Computed values

Ti$_{3}$Co$_{5}$B$_{2}$ (100) (#127), Ti-terminated, with Co, Co, Ti, B, Co, TiCo and Co beneath and, on the other side, B-terminated, with Co beneath by r²SCAN => γ$_{avg}$ 2.84 J m⁻², average isotropic surface stress (positive = tensile) 3.0 N/m
Ba$_{3}$Sc$_{2}$TaO$_{9}$ (0001) (#164), Ba-terminated, with 3 O beneath and, on the other side, Sc-terminated, with BaO$_{3}$ beneath by r²SCAN => γ$_{avg}$ 1.57 J m⁻², average isotropic surface stress (positive = tensile) -0.1 N/m
MnCo$_{3}$ (10$\bar{1}$1) (#187), Mn-terminated, with Co beneath and, on the other side, Co-terminated, with Co and Co beneath by r²SCAN => γ$_{avg}$ 1.96 J m⁻², average isotropic surface stress (positive = tensile) 0.4 N/m
YRu$_{2}$Si$_{2}$ (001) (#139), Si-terminated, with 2 Ru beneath and, on the other side, Y-terminated, with Si beneath by r²SCAN => γ$_{avg}$ 1.69 J m⁻², average isotropic surface stress (positive = tensile) 0.0 N/m
CaCu3Ru4O12 (Im-3), (110) surface, ending in half a plane of O over 2 O and O and, on the other side, ending in half a plane of O over O by r²SCAN => γ$_{avg}$ 1.64 J m⁻², average isotropic surface stress (positive = tensile) 1.7 N/m
La$_{2}$Pd$_{3}$AuSn$_{2}$ (10$\bar{1}$0) (#156), terminated by 2 Sn, with LaPd$_{2}$ beneath and, on the other side, LaPdAu-terminated, with LaPd$_{2}$ beneath by r²SCAN => γ$_{avg}$ 1.13 J m⁻², average isotropic surface stress (positive = tensile) 1.3 N/m
Ga$_{2}$GeS (101) (#122), terminated by a half layer of Ga, with Ge, Ga and Ge beneath and, on the other side, terminated by a half layer of Ga, with S, Ga and S beneath by r²SCAN => γ$_{avg}$ 0.78 J m⁻², average isotropic surface stress (positive = tensile) 1.0 N/m
ZrCo$_{3}$B$_{2}$ (01$\bar{1}$2) (#166), terminated by a half layer of Co, with ZrCoB$_{2}$ beneath and, on the other side, terminated by a half layer of Co, with Zr beneath by r²SCAN => γ$_{avg}$ 3.14 J m⁻², average isotropic surface stress (positive = tensile) 3.1 N/m
Ti$_{2}$Se$_{3}$ (0001) (#148), Ti-terminated, with 3 Se beneath and, on the other side, terminated by 3 Se, with 3 Ti beneath by r²SCAN => γ$_{avg}$ 0.70 J m⁻², average isotropic surface stress (positive = tensile) -0.3 N/m
MnPt$_{5}$ (001) (#12), terminated by 3 Pt, with MnPt$_{2}$ beneath and, on the other side, MnPt$_{2}$-terminated, with 3 Pt beneath by r²SCAN => γ$_{avg}$ 1.71 J m⁻², average isotropic surface stress (positive = tensile) 4.3 N/m
CaCu$_{5}$ (0001) (#191), CaCu$_{2}$-terminated, with 3 Cu beneath and, on the other side, terminated by 3 Cu, with CaCu$_{2}$ beneath by r²SCAN => γ$_{avg}$ 1.43 J m⁻², average isotropic surface stress (positive = tensile) 0.8 N/m
cubic Cr2Te4Zn (#227), (110) surface, terminated by Te over Cr and, on the other side, terminated by ZnCrTe2 over Te by r2SCAN+rVV10 => γ$_{avg}$ 0.73 J m⁻², average isotropic surface stress (positive = tensile) 0.3 N/m
tetragonal B2Ir2Zn (#139), (101) surface, terminated by Zn over B and, on the other side, terminated by B over Ir by r²SCAN => γ$_{avg}$ 2.13 J m⁻², average isotropic surface stress (positive = tensile) 2.7 N/m
Ca$_{2}$Sb (101) (#139), Ca-terminated, with Ca and Sb beneath and, on the other side, Ca-terminated, with Sb beneath by r2SCAN+rVV10 => γ$_{avg}$ 0.76 J m⁻², average isotropic surface stress (positive = tensile) 0.3 N/m
La$_{2}$Mn$_{2}$O$_{3}$Se$_{2}$ (001) (#139), terminated by a half layer of Se, with La beneath and, on the other side, terminated by a half layer of Se, with Mn$_{2}$O beneath by r²SCAN => γ$_{avg}$ 0.87 J m⁻², height of occupied surface states above the valence-band maximum (VBM) 0.34 eV, average isotropic surface stress (positive = tensile) 0.2 N/m
Sc$_{8}$CN$_{3}$ (01$\bar{1}$2) (#166), Sc$_{4}$N$_{2}$-terminated, with Sc$_{4}$CN beneath and, on the other side, Sc$_{4}$CN-terminated, with Sc$_{4}$N$_{2}$ beneath by r²SCAN => γ$_{avg}$ 1.30 J m⁻², average isotropic surface stress (positive = tensile) 1.7 N/m
YScPt$_{2}$Ga$_{4}$ (100) (#38), Ga-terminated, with ScPt beneath and, on the other side, Ga-terminated, with YPt beneath by r²SCAN => γ$_{avg}$ 1.57 J m⁻², average isotropic surface stress (positive = tensile) 1.7 N/m